Simulation summary

crystal & space group & case & method & remark & result \\
\hline
Hf$_{2}$S$_{10}$SnTi$_{2}$ & No. 12 & +0.8% equibiaxial strain in (100) & HSE06+D3(BJ) & - & computed minimum direct band gap 1.531 eV \\
Be$_{2}$Mo & No. 194 & - & r²SCAN, from the Fermi surface & - & average Drude plasma frequency 2.83 eV \\
Ba$_{4}$BiOSb & No. 107 & conduction-band electrons & r²SCAN + SOC & The undoped crystal's own electrons and holes change the coefficient by 10 μV/K or more up to 10¹⁸ per cm³ at 900 K, and the second set's often at heavier doping and lower temperature too. Those values hang on the gap, and on giving electrons and holes the same relaxation time. r2SCAN usually makes a gap too narrow. HSE06 gives these bands a gap of 0.70 eV & thermopower S with 1e+18 carriers/cm³ at 900 K -207 μV/K; thermopower S with 1e+19 carriers/cm³ at 900 K -305 μV/K; thermopower S with 1e+20 carriers/cm³ at 900 K -159 μV/K; thermopower S with 1e+21 carriers/cm³ at 900 K -95 μV/K \\
Al2NP & Pmn21 & - & PET-OMAD-S (machine-learned potential) & - & lowest q = 0 optical phonon frequency ν$_{opt}$ (minus sign if imaginary) 112.1 cm⁻¹ \\
N$_{5}$OZr$_{6}$ & No. 12 & - & r2SCAN & - & elastic constant C$_{11}$ 418 GPa; elastic constant C$_{12}$ 150 GPa; elastic constant C$_{13}$ 175 GPa; elastic constant C$_{22}$ 416 GPa; elastic constant C$_{23}$ 179 GPa; elastic constant C$_{33}$ 393 GPa \\
Ag2ZnSnS4 & I-42m & Zn on Sn's site, in the growth that favours it most & r²SCAN with HSE06 band edges & - & formation energy E$_{f}$ of the defect with charge -2 for a Fermi level at the top of the valence band 2.95 eV \\
amorphous Sb58Ga6Te30S6 & - & - & r²SCAN+rVV10 & a learned potential made the glass & mass per unit volume 5.842 g/cc; Young's modulus 28.437 GPa; mean coordination number 2.893; average bond length 2.829 Å; ΔE$_{f}$ -0.013 eV atom⁻¹ \\
MnCr4Te8 & R-3m & - & r²SCAN+rVV10 & - & cell volume per atom 26.1 Å3/atom \\
HfNb$_{2}$Ti$_{3}$ & No. 12 & - & r2SCAN & - & Hf 5d PDOS at E$_{F}$ (states/eV/Hf atom) 0.98; Ti 3d PDOS at E$_{F}$ (states/eV/Ti atom) 1.25; Nb 4d PDOS at E$_{F}$ (states/eV/Nb atom) 0.97 \\
AlTi$_{2}$ & No. 140 & - & r2SCAN & - & cell volume per atom 17.0 Å3/atom \\
orthorhombic F$_{3}$Gd & - & - & r2SCAN & - & average spin moment m$_{s}$ per Gd site including the moments it induces 7 μ_B \\
Sr3Ag2 & P4/mbm & - & r2SCAN & - & avg. Bader charge (Sr) 1.03 e; avg. Bader charge (Ag) -1.54 e \\
alpha-N$_{4}$Si$_{3}$ & - & missing N atom, 2a position with (x, y, z) = (0, 0, 0.29) & r²SCAN with HSE06 band edges & - & (1+/0) donor level above the valence band 2.65 eV; (1+/0) donor level below the conduction band 3.49 eV; (0/1-) acceptor level above the valence band 3.26 eV; (0/1-) acceptor level below the conduction band 2.87 eV; (1-/2-) double acceptor level above the valence band 5.08 eV; (1-/2-) double acceptor level below the conduction band 1.05 eV \\
Li2CaGeO4 & I-42m & F on O's site & HSE06 & - & (1+/1-) transition level above the valence band 4.56 eV; (1+/1-) transition level below the conduction band 1.61 eV \\
Cmcm TaB(111) on P-3m1 Pr2O2S(0001), fit 2 & - & - & r²SCAN+rVV10 & this method failed a lab check: work of separation & work of separation (WoS) 2.09 J/m^2 \\
PbRb$_{2}$S$_{4}$Th & No. 10 & - & PBEsol & - & static k value 16.5 \\